r²SCAN gives Ba2Ga3Ge in Fmmm, #69 a lattice mismatch strain with the GaN(0001) substrate at the best simple match of 20.6 %.